Calculated properties

r2SCAN+rVV10 gives MgCl2·10H2O (space group C2/m) an average Bader charge of Mg of 1.78 e, an average Bader charge of O of -1.27 e, an average Bader charge of H of 0.62 e and an average Bader charge of Cl of -0.75 e.
r²SCAN gives MgBe2N2 (space group P-3m1) an electron eff. mass (ab plane) of 0.47 m₀ and a c-axis electron effective mass of 1.4 m₀.
r²SCAN predicts that LiTaO3 (space group R3m) has a heat of formation of -2.84 eV per atom. Experimentally, LiTaO3 (hexagonal, R3c) has a formation enthalpy of -1419.2 kJ/mol, or -2.9418 eV/atom (298 K).
r²SCAN predicts that Fr2(NH3)H2 (space group Cm) has an avg. Bader vol. (Fr) of 46.4 Å^3, an avg. Bader vol. (N) of 20.2 Å^3 and an avg. Bader vol. (H) of 10.5 Å^3.
r²SCAN gives BaZn2(BO3)2 (space group P212121) a me*[010] of 0.46 m₀, an electron effective mass along the a axis of 0.48 m₀ and a c-axis electron effective mass of 0.50 m₀.
r2SCAN+rVV10 gives CaCu2SiSe4 (space group I-42m) a calculated band gap of 1.58 eV.
r2SCAN+rVV10 predicts that the (11-20) face of ZnGaSbTe (space group R3m) has a surface ionization potential (IP) of 5.02 eV.
HSE gives the (010) surface of Mg2GaSbN4 (space group Pmn21) (ending in Mg2N2 over GaSbN2, from the bulk band edges) a surface ionization potential (IP) of 5.53 eV.
r²SCAN predicts that orthorhombic perovskite NdRuO3 has a density of 7.97 g/cm3 and an E_hull (compound itself excluded from the hull) of 49 meV per atom.
r²SCAN gives Ba2Ag4GaSn3 (space group P-4m2) a Vzz(Ba) of 3.12 ×10²¹ V/m², a Ba quadrupolar asymmetry parameter ηQ of 0.18, a Ba NQCC (absolute value) of 17.8 MHz, a max. NQR freq. (Ba) of 8.96 MHz, a Vzz(Ga) of -4.20 ×10²¹ V/m² and a Ga quadrupolar asymmetry parameter ηQ of 0.00.
PET-OMAD-S (machine-learned potential) predicts that AuCu4 (space group I4/m) has a minimum optical phonon frequency ω_min at the Γ point (imaginary modes negative) of 120.6 1/cm.
r2SCAN shifted to the HSE06 gap gives Sr3MgGe2O8 (space group C2/c) a long-wavelength refractive index of 1.77, a high-frequency dielectric constant of 3.12, a refractive index at 589 nm of 1.79, a long-wavelength Δn of 0.025, a refractive-index anisotropy at 589 nm of 0.026 and a νd of 52.
vdW-DF-cx gives Ti2Cl3Br3 (space group Amm2) (remark: doubtful: the gap is so narrow that the bands may be crossed or inverted) a calculated lowest direct bandgap of 0.129 eV.
r²SCAN gives LaIrAl (space group Pnma) an ωp of 3.55 eV, a Fermi velocity vF (rms) of 4.04 ×10⁵ m/s, a ρλ of 17.2 ×10⁻¹⁶ Ω m², an ωp,min of 2.51 eV, a maximum plasma energy ħω_p of 4.30 eV and a best-axis ρλ of 11.8 ×10⁻¹⁶ Ω m².
r²SCAN predicts that Ti2CuSi2 (space group C2/m) has a mean energy for a set of vacant lattice sites of 1.62 eV.
rSCAN predicts that Cu2Pt3 (space group P-3m1) has an average DOS within approximately ±0.2 eV of the Fermi level of 1.288 states/eV per atom.